Calculated properties

Task: estimate the r2SCAN+U result for SrFe2F6 (space group #12).
Answer: magnetisation 0.70 T

Task: estimate the r2SCAN result for Y2MnNiAl4 (space group Amm2).
Answer: largest spin moment within a sphere 3.34 μB

Q: What does r2SCAN + SOC give for Cu4CrSe4 (space group #121)?
A: The orbital moments (spins along c, Se) is 0.003 μB and the orbital moments (spins along a, Se) is 0.003 μB.

Q: What does r2SCAN give for NaBa3BiO6 (space group #167)?
A: The field gradient Vzz (O) is 8.79 ×10²¹ V/m², the field gradient's asymmetry (O) is 0.07, the quadrupole coupling size (O) is 5.44 MHz and the highest NQR line (O) is 1.63 MHz.

Q: What does r2SCAN give for omega-Nb (space group P6/mmm) (remark: without LO-TO splitting)?
A: The highest zone-center phonon frequency is 198 cm⁻¹.

Q: What does SevenNet-0 (machine-learned potential) give for Mg2Ti3GaO8 (space group #166)?
A: The elastic constant C44 is 51.87 GPa, the Poisson's ratio (Hill average) is 0.345, the longitudinal speed of sound in a polycrystal is 7.344 km/s, the transverse speed of sound in a polycrystal is 3.569 km/s and the elastic Debye temperature is 535.0 K.

Task: estimate the r2SCAN result for Cu5SnGe (space group P4/mmm).
Answer: resistivity times mean free path along worst axis 13.0 ×10⁻¹⁶ Ω m²

Q: What does WC give for BaBiCuS3 (space group #63)?
A: The theoretical band gap is 1.48 eV.